Computed values

* MgIrZn (Imma, #74): r²SCAN DOS near E_F (about ±0.2 eV) 0.515 states/eV per atom, polarization-averaged intraband plasma energy 5.087 eV, orientation-averaged ρλ product 11.89 10⁻¹⁶ Ω m²
* Cu2GeTe3 (Imm2), -1.5% uniaxial strain along [001]: optB86b-vdW DOS near E_F (about ±0.2 eV) 0.184 states/eV per atom